r2SCAN+rVV10 gives GdEuLiSe3 in C2/m a hull distance of 11 meV atom⁻¹, an atomisation energy per atom of 4.79 eV atom⁻¹, a DOS(EF) of 0.24 per eV per atom, a band-structure Sommerfeld coefficient γ_band of 3.36 mJ/(mol K²) and a theoretical density of 6.18 g/cm^3.
r2SCAN predicts that Al3Zn4AuLa2 in P-4m2 has a hull distance of 63 meV atom⁻¹, an atomisation energy per atom of 3.29 eV atom⁻¹, a DOS(EF) of 0.37 per eV per atom, a band-structure Sommerfeld coefficient γ_band of 8.7 mJ/(mol K²), a theoretical density of 6.75 g/cm^3 and a ΔHf (incl. SOC) of -0.503 eV atom⁻¹.
r2SCAN+rVV10 predicts that SnSbP in Cm has a hull distance of 98 meV atom⁻¹, an atomisation energy per atom of 3.21 eV atom⁻¹, a DOS(EF) of 0.20 per eV per atom, a band-structure Sommerfeld coefficient γ_band of 1.44 mJ/(mol K²), a theoretical density of 5.60 g/cm^3 and a ΔHf (incl. SOC) of 0.059 eV atom⁻¹.
Measurements on Cr3P (I-4) find a density of 6.51 g/cm³ (X-ray). r2SCAN predicts that Cr3P in I-4 has a hull distance of 49 meV atom⁻¹, an atomisation energy per atom of 3.72 eV atom⁻¹, a DOS(EF) of 0.24 per eV per atom, a band-structure Sommerfeld coefficient γ_band of 2.24 mJ/(mol K²) and a theoretical density of 6.01 g/cm^3.
r2SCAN gives BiGa4In2 in P2/m a hull distance of 141 meV atom⁻¹, an atomisation energy per atom of 2.52 eV atom⁻¹, a DOS(EF) of 0.40 per eV per atom, a band-structure Sommerfeld coefficient γ_band of 6.58 mJ/(mol K²), a theoretical density of 7.32 g/cm^3 and a ΔHf (incl. SOC) of 0.119 eV atom⁻¹.
r2SCAN predicts that Al2Cu4La3 in C2/m has a hull distance of 3 meV atom⁻¹, an atomisation energy per atom of 4.16 eV atom⁻¹, a DOS(EF) of 0.75 per eV per atom, a band-structure Sommerfeld coefficient γ_band of 15.93 mJ/(mol K²) and a theoretical density of 6.27 g/cm^3.
r2SCAN gives ZnAgLaSr in P4mm a hull distance of 51 meV atom⁻¹, an atomisation energy per atom of 2.78 eV atom⁻¹, a DOS(EF) of 0.73 per eV per atom, a band-structure Sommerfeld coefficient γ_band of 6.92 mJ/(mol K²) and a theoretical density of 5.85 g/cm^3.
r2SCAN gives InMg16La2 in R3m a hull distance of 9 meV atom⁻¹, an atomisation energy per atom of 2.11 eV atom⁻¹, a DOS(EF) of 0.29 per eV per atom, a band-structure Sommerfeld coefficient γ_band of 13.1 mJ/(mol K²) and a theoretical density of 2.78 g/cm^3.